formula & space group & functional & unit cell volume [Å³] & number of atoms in the cell & volume per atom [Å³] \\
\hline
trigonal MnPdCl$_{6}$ & P$\bar{3}$1m & r2SCAN+U+rVV10 & 196.6 & 8 & 24.57 \\